Simulation summary

La6Ge2TeSe3 in C2/m by r2SCAN+rVV10 -> unscreened Drude ħω_p 3.20 eV, minimum principal-axis bare plasma energy ħω_p,min 3.00 eV, lowest plasmon energy 11.72 eV, solar absorptance of an opaque sample 65 %, luminous transmittance T_lum for a 10 nm thin film 52 %, hyperbolic bandwidth 0.00 eV
interface of InP with MgSe0.8125Te0.1875, pseudomorphic on InP(110) by HSE06 + SOC -> hole barrier from InP into MgSe0.8125Te0.1875 0.748 eV, calculated Eg(InP) 1.384 eV, calculated Eg(MgSe0.8125Te0.1875) 2.955 eV
Mg2Ir3P in R-3m by DFT-r2SCAN -> bulk modulus B 198 GPa
NiCo(PO4)2 in P21/m by r2SCAN+U shifted to the HSE06 gap -> n (λ = 589 nm, E at 12° to c) 2.98, RI at 589 nm (along b) 1.48, refractive index for 589 nm light polarised at an angle of 11° to the a-axis 2.31